First-principles data

GaSnTe (space group R-3m) was studied in r2SCAN+D3(BJ), where its unit-cell volume (hexagonal axes) equals 579.9 Å³ and its number of atoms in the cell equals 18.
Within PET-MAD-S 1.6 (machine-learned potential), KCdCO3F (space group P-6m2) is found to have a unit cell volume of 97.54 Å³ and a number of formula units Z of 1.
Within WC, InCuSb (space group No. 216) is found to have a volume of the unit cell of 260.3 Å³ and a number of atoms in the cell of 12.
Within r²SCAN, BiRhWO6 (space group P3) is found to have a conventional cell volume (9 atoms) of 117.6 Å³.
Within PET-MAD-S 1.6 (machine-learned potential), TaMo (space group No. 65) is found to have a cell volume V (Z = 2) of 67.06 Å³.
Within revPBE, Ni (space group Fm-3m) is found to have a conventional cell volume (4 atoms) of 44.43 Å³.
Within PET-MAD-S 1.6 (machine-learned potential), hcp aluminium is found to have a unit cell volume of 32.02 Å³ and a number of atoms in the cell of 2.
Within PET-OMat-S (machine-learned potential), Ta3SbO10 (space group No. 99) is found to have a unit cell volume (Z = 1) of 267.1 Å³.